We ran r2SCAN+rVV10 on Cl3I4SSb3 (space group P3m1) and found that its vacuum level difference between the two sides of the monolayer is 0.28 eV, its layer thickness between outermost atomic planes is 3.84 Å, its layer strain upon isolation from the bulk is -0.4 %, its stacking period per layer in the parent crystal is 6.68 Å and its closest interlayer contact distance is 3.92 Å.